formula & symmetry & system & theory & calculated smallest direct gap [eV] & measured \\
\hline
SrAuBi & F-43m & (110) surface, 5.0 Å film & HSE & 0.421 & - \\
rock salt strontium sulfide & Fm$\bar{3}$m & (110) surface plane, 6.3 Å film & rVV10 & 1.146 & bulk SrS (NaCl type, Fm-3m): smallest direct gap 4.83 eV (single crystal, 2 K, direct gap at X point) \\